First-principles data

Within HSE06, Ir3S8 in R-3 is found to have a calculated smallest valence-to-conduction band separation at the same k-point of 0.89 eV. Within r2SCAN, FrTlF2 in C2/m is found to have a Tl–F nearest-neighbor distance of 2.33 angstrom and a Fr–F nearest-neighbor distance of 2.97 angstrom.